Simulation summary

Task: estimate the r2SCAN result for orthorhombic Ba4GaO8Sb in #65.
Answer: root-mean-square displacement of Ba along one axis at 298 K 0.080 Å, root-mean-square displacement of Ga along one axis at 298 K 0.077 Å, root-mean-square displacement of Sb along one axis at 298 K 0.059 Å and root-mean-square displacement of O along one axis at 298 K 0.090 Å

Task: estimate the r2SCAN result for orthorhombic trimanganese carbide in #62.
Answer: root-mean-square displacement of Mn along one axis at 298 K 0.069 Å and root-mean-square displacement of C along one axis at 298 K 0.085 Å

Task: estimate the r2SCAN result for Li3NbO4 in P2/c.
Answer: root-mean-square displacement of Li along one axis at 298 K 0.125 Å, root-mean-square displacement of Nb along one axis at 298 K 0.068 Å and root-mean-square displacement of O along one axis at 298 K 0.080 Å

Q: What does r2SCAN give for cubic Ca6O8Ru in #225?
A: The root-mean-square displacement of Ca along one axis at 298 K is 0.074 Å, the root-mean-square displacement of Ru along one axis at 298 K is 0.057 Å and the root-mean-square displacement of O along one axis at 298 K is 0.075 Å.

Q: What does r2SCAN give for YPdGa2 in Cmcm?
A: The root-mean-square displacement of Y along one axis at 298 K is 0.082 Å, the root-mean-square displacement of Pd along one axis at 298 K is 0.083 Å and the root-mean-square displacement of Ga along one axis at 298 K is 0.087 Å.

Task: estimate the r2SCAN result for sillenite-type Bi12GeO20.
Answer: root-mean-square displacement of Bi along one axis at 298 K 0.095 Å, root-mean-square displacement of Ge along one axis at 298 K 0.084 Å and root-mean-square displacement of O along one axis at 298 K 0.109 Å

Task: estimate the r2SCAN result for orthorhombic calcium hydrogen difluoride in #70.
Answer: root-mean-square displacement of Ca along one axis at 298 K 0.098 Å, root-mean-square displacement of H along one axis at 298 K 0.154 Å and root-mean-square displacement of F along one axis at 298 K 0.131 Å

Q: What does r2SCAN+U give for monoclinic sodium manganese silicate in #7?
A: The root-mean-square displacement of Na along one axis at 298 K is 0.119 Å, the root-mean-square displacement of Mn along one axis at 298 K is 0.095 Å, the root-mean-square displacement of Si along one axis at 298 K is 0.080 Å and the root-mean-square displacement of O along one axis at 298 K is 0.107 Å.

Task: estimate the r2SCAN result for orthorhombic Cu2S2SiTe2Zn in #42.
Answer: root-mean-square displacement of Cu along one axis at 298 K 0.126 Å, root-mean-square displacement of Zn along one axis at 298 K 0.123 Å, root-mean-square displacement of Si along one axis at 298 K 0.091 Å, root-mean-square displacement of Te along one axis at 298 K 0.097 Å and root-mean-square displacement of S along one axis at 298 K 0.097 Å

Q: What does r2SCAN+U give for AlCrMoO6 in P42nm?
A: The root-mean-square displacement of Al along one axis at 298 K is 0.061 Å, the root-mean-square displacement of Cr along one axis at 298 K is 0.054 Å, the root-mean-square displacement of Mo along one axis at 298 K is 0.052 Å and the root-mean-square displacement of O along one axis at 298 K is 0.066 Å.

Q: What does r2SCAN give for cubic HfMg6S8 in #225?
A: The root-mean-square displacement of Mg along one axis at 298 K is 0.100 Å, the root-mean-square displacement of Hf along one axis at 298 K is 0.087 Å and the root-mean-square displacement of S along one axis at 298 K is 0.084 Å.

Q: What does r2SCAN give for monoclinic NbO12P4 in #15?
A: The root-mean-square displacement of Nb along one axis at 298 K is 0.074 Å, the root-mean-square displacement of P along one axis at 298 K is 0.082 Å and the root-mean-square displacement of O along one axis at 298 K is 0.113 Å.